formula & symmetry & case & theory & weighted surface energy of the Wulff shape [J/m²] & Wulff area fraction of the main facet family [%] & flatness of the Wulff polyhedron & equilibrium crystal shape (ECS) elongation & sphericity of the Wulff shape & formation energy of a 5 nm nanoparticle [eV atom⁻¹] \\
\hline
N5 Ti8 & R$\bar{3}$m, rhombohedral & - & r2SCAN meta-GGA & 1.859 & 96 & 1.03 & 1 & 0.82 & -1.406 \\
Be13 Ra1 & Fm$\bar{3}$c, cubic & face: (1 0 0) & r2SCAN meta-GGA & 1.12 & 79 & 1 & 1 & 0.88 & 0.228 \\
Ba1 La5 Te6 & P4/nmm, tetragonal & - & r2SCAN+rVV10 & 0.47 & 54 & 1.31 & 1 & 0.80 & -1.706 \\